r²SCAN with HSE06 band edges gives Hf vacancy in cotunnite HfO2 (space group Pnma) (in the growth that favours it most) a formation energy with the Fermi level at midgap of 2.50 eV.